First-principles data

HfS$_{6}$Zr$_{3}$ (space group C2/m) by r²SCAN → distance to the convex hull 6 meV per atom, cohesive energy E$_{c}$ 5.96 eV/atom, D(E$_{F}$) 0.45 per eV per atom, band-structure Sommerfeld coefficient γ$_{band}$ 10.5 mJ/(mol K²), calculated density 5.27 g cm⁻³, heat of formation with spin-orbit effects included -1.840 eV/atom
Ag$_{3}$Pt$_{2}$ (space group R$\bar{3}$m) by r²SCAN → distance to the convex hull 1 meV per atom, cohesive energy E$_{c}$ 4.06 eV/atom, D(E$_{F}$) 0.37 per eV per atom, band-structure Sommerfeld coefficient γ$_{band}$ 4.35 mJ/(mol K²), calculated density 14.65 g cm⁻³, heat of formation with spin-orbit effects included -0.055 eV/atom
BaMg$_{9}$Zn$_{2}$ (space group I4$_{1}$/amd) by r²SCAN → distance to the convex hull 0.0 meV per atom, cohesive energy E$_{c}$ 1.81 eV/atom, D(E$_{F}$) 0.35 per eV per atom, band-structure Sommerfeld coefficient γ$_{band}$ 9.7 mJ/(mol K²), calculated density 2.85 g cm⁻³
CuGa$_{2}$Nb (space group P4/mmm) by r²SCAN → distance to the convex hull 14 meV per atom, cohesive energy E$_{c}$ 4.32 eV/atom, D(E$_{F}$) 0.20 per eV per atom, band-structure Sommerfeld coefficient γ$_{band}$ 1.92 mJ/(mol K²), calculated density 8.38 g cm⁻³
PtRh$_{6}$Ru (space group P4/mmm) by r²SCAN → distance to the convex hull 6 meV per atom, cohesive energy E$_{c}$ 5.59 eV/atom, D(E$_{F}$) 1.15 per eV per atom, band-structure Sommerfeld coefficient γ$_{band}$ 21.60 mJ/(mol K²), calculated density 13.67 g cm⁻³, heat of formation with spin-orbit effects included -0.017 eV/atom
ScTe (space group P4/nmm) by r2SCAN+rVV10 → distance to the convex hull 59 meV per atom, cohesive energy E$_{c}$ 4.66 eV/atom, D(E$_{F}$) 0.61 per eV per atom, band-structure Sommerfeld coefficient γ$_{band}$ 2.88 mJ/(mol K²), calculated density 5.71 g cm⁻³, heat of formation with spin-orbit effects included -1.294 eV/atom; vs measured: ScTe (hexagonal, P63/mmc): density 5.65 g/cm³ (298 K)
Cu$_{3}$O$_{4}$Sn (space group I$\bar{4}$2m) by r2SCAN+U → distance to the convex hull 272 meV per atom, D(E$_{F}$) 0.19 per eV per atom, band-structure Sommerfeld coefficient γ$_{band}$ 3.60 mJ/(mol K²), calculated density 6.06 g cm⁻³, heat of formation with spin-orbit effects included -0.882 eV/atom
N$_{7}$Th$_{2}$U$_{2}$ (space group Fd$\bar{3}$m) by r²SCAN → distance to the convex hull 24 meV per atom, cohesive energy E$_{c}$ 6.77 eV/atom, D(E$_{F}$) 0.57 per eV per atom, band-structure Sommerfeld coefficient γ$_{band}$ 14.9 mJ/(mol K²), calculated density 10.51 g cm⁻³, heat of formation with spin-orbit effects included -1.701 eV/atom
As$_{2}$NiPdSr (space group P4/nmm) by r²SCAN → distance to the convex hull 58 meV per atom, cohesive energy E$_{c}$ 3.99 eV/atom, D(E$_{F}$) 0.56 per eV per atom, band-structure Sommerfeld coefficient γ$_{band}$ 6.60 mJ/(mol K²), calculated density 7.12 g cm⁻³
Ga$_{2}$Pt$_{8}$Sb (space group C2/m) by r²SCAN → distance to the convex hull 85 meV per atom, cohesive energy E$_{c}$ 5.23 eV/atom, D(E$_{F}$) 0.46 per eV per atom, band-structure Sommerfeld coefficient γ$_{band}$ 11.9 mJ/(mol K²), calculated density 17.22 g cm⁻³, heat of formation with spin-orbit effects included -0.313 eV/atom
Al$_{2}$Hf$_{2}$Pt (space group P4/mbm) by r²SCAN → distance to the convex hull 59 meV per atom, cohesive energy E$_{c}$ 5.92 eV/atom, D(E$_{F}$) 0.32 per eV per atom, band-structure Sommerfeld coefficient γ$_{band}$ 3.80 mJ/(mol K²), calculated density 11.35 g cm⁻³, heat of formation with spin-orbit effects included -0.802 eV/atom
Ru$_{4}$TaZr$_{3}$ (space group Pmmm) by r²SCAN → distance to the convex hull 22 meV per atom, cohesive energy E$_{c}$ 6.90 eV/atom, D(E$_{F}$) 0.48 per eV per atom, band-structure Sommerfeld coefficient γ$_{band}$ 8.96 mJ/(mol K²), calculated density 10.57 g cm⁻³, heat of formation with spin-orbit effects included -0.627 eV/atom
Sc4Pt (space group I4/m) by r²SCAN → distance to the convex hull 77 meV per atom, cohesive energy E$_{c}$ 4.91 eV/atom, D(E$_{F}$) 0.53 per eV per atom, band-structure Sommerfeld coefficient γ$_{band}$ 6.20 mJ/(mol K²), calculated density 5.68 g cm⁻³, heat of formation with spin-orbit effects included -0.545 eV/atom
BaCu$_{2}$GaSe$_{4}$ (space group I$\bar{4}$2m) by r²SCAN → distance to the convex hull 73 meV per atom, cohesive energy E$_{c}$ 3.72 eV/atom, D(E$_{F}$) 0.49 per eV per atom, band-structure Sommerfeld coefficient γ$_{band}$ 9.28 mJ/(mol K²), calculated density 5.59 g cm⁻³
Ni2AgGa2 (space group P4/mbm) by r²SCAN → distance to the convex hull 91 meV per atom, cohesive energy E$_{c}$ 3.80 eV/atom, D(E$_{F}$) 0.44 per eV per atom, band-structure Sommerfeld coefficient γ$_{band}$ 5.15 mJ/(mol K²), calculated density 9.13 g cm⁻³
AgCu2GeF8 (space group P-1) by r2SCAN+U → distance to the convex hull 95 meV per atom, D(E$_{F}$) 0.44 per eV per atom, band-structure Sommerfeld coefficient γ$_{band}$ 12.4 mJ/(mol K²), calculated density 4.86 g cm⁻³